Simulation summary

Calculations on Ti3NbAl2 (0001) in P-3m1, no. 164 with r²SCAN yield a surface energy of 2.0 J/m².
Calculations on Tl2SrCrCl6 in P-1 with r2SCAN+U+rVV10 yield an electrons per atom (filled shells, Tl 6s) of 2.0, a band centre from the valence band top (filled shells, Tl 6s) of -4.75 eV, an electrons per atom (filled shells, Tl 6p) of 0.7, an electrons per atom (filled shells, Cr 3d) of 4.6, a band centre from the valence band top (filled shells, Cr 3d) of -1.97 eV and an electrons per atom (filled shells, Cl 3p) of 5.6.
Calculations on an Al-on-N antisite defect (Al_N) in zinc blende aluminum nitride with r2SCAN with HSE06 band edges (remark: further charges may be stable) yield a transition level below conduction band (+1/0) of 0.69 eV, a transition level above valence band (0/-1) of 3.87 eV and a transition level below conduction band (0/-1) of 0.69 eV.
Calculations on Mg5Rh4Ir in P4/mmm, no. 123 with r²SCAN yield a mean Bader basin volume (Mg) of 5.0 Å³, a mean Bader basin volume (Rh) of 24.2 Å³ and a mean Bader basin volume (Ir) of 25.6 Å³.
With r²SCAN, we obtain for CuMnHfS4 in Imma, no. 74 a bulk over shear modulus of 2.41, a longitudinal sound speed of 4.89 km/s, a transverse sound speed of 2.53 km/s, a mean sound speed of 2.83 km/s, a Debye temperature of 315 K and a minimum lattice thermal conductivity of 0.78 W/(m K).
Calculations on BiZrO4 in P-1 with HSE06 yield a computed band gap of 2.1 eV.
Calculations on KTlGeO4 in P21/m, no. 11 with r²SCAN yield a field gradient Vzz (K) of -2.49 ×10²¹ V/m², a field gradient's asymmetry (K) of 0.03, a quadrupole coupling size (K) of 3.62 MHz, a highest NQR line (K) of 1.81 MHz, a field gradient Vzz (Tl) of -12.6 ×10²¹ V/m² and a field gradient's asymmetry (Tl) of 0.98.
Calculations on CaMn(BO3)2 in R-3, no. 148 with r2SCAN+U yield a mean electron mass of 9.60 electron masses.
With r2SCAN+U, we obtain for ZnNiAlO4 in C2/c, no. 15 (calculated at 300 K) a cubic forces at classical thermal displacements percent of harmonic of 14, a four phonon percent of heat carrying phonons scattering of 3 and a tunnelling percent of conductivity of 2.
With r2SCAN+U, we obtain for Cs2MnSn3O8 in R3m an electrons per atom (filled shells, Cs 5p) of 5.9, a band centre from the valence band top (filled shells, Cs 5p) of -8.70 eV, an electrons per atom (filled shells, Mn 3d) of 5.2, a band centre from the valence band top (filled shells, Mn 3d) of -2.41 eV, an electrons per atom (filled shells, Sn 5s) of 0.7 and a band centre from the valence band top (filled shells, Sn 5s) of -7.47 eV.
Calculations on CCl2F2 in Fdd2 (at 2 GPa) with HSE06+BSE yield a binding energy of the lowest direct exciton of 3.127 eV and a refractive index at 589 nm with excitons of 1.667.
Calculations on a F–La defect pair (F_i–La_Ca) in calcium fluoride in Fm-3m, no. 225 with r²SCAN yield a transition level above valence band (+1/0) of 0.27 eV.
Calculations on a neutral Zr monovacancy (V_Zr) in Sc2ZrAl5 in I4/mmm, no. 139 (32 atoms per supercell, pure elements as reference) with PBEsol (remark: doubtful: it relaxed to a cell whose proportions differ from the given one's by over 8%) yield a defect formation energy of 3.0 eV.
Calculations on the (111) surface of Ag4SiO4 in P42/n with r²SCAN yield a surface energy of 0.6 J/m².
With r²SCAN, we obtain for Cs2Ba3Bi4 in P21/c, no. 14 an electronic permittivity by r2SCAN of 9.34.
With r2SCAN with HSE06 band edges, we obtain for a N dopant on an O site (N_O) in cubic zinc peroxide (at the chemical potentials of the host's decomposition phases) a formation energy with Fermi level at valence band top (charge +1) of 2.59 eV, a formation energy with Fermi level at valence band top (charge 0) of 3.36 eV and a formation energy with Fermi level at valence band top (charge -1) of 5.45 eV.